InGa$_{4}$N$_{5}$ [I$\bar{4}$m2]; SevenNet-l3i5 (machine-learned potential) (remark: without LO-TO splitting); highest zone-center phonon frequency 648 cm⁻¹
Sb (0001) coating on Ru-terminated RuSi (111); r²SCAN+rVV10; work of separation 1.60 J/m²; contact angle 0 degrees; spacing 2.04 Å